{"compound": "AlTaO4", "space_group": "P2/c", "method": "r²SCAN", "unit cell volume (12 atoms) [Å³]": 120.7}